[HSE06 hybrid DFT] RbNaH2S2 (#87): total magnetic moment per formula unit = 0.00 μB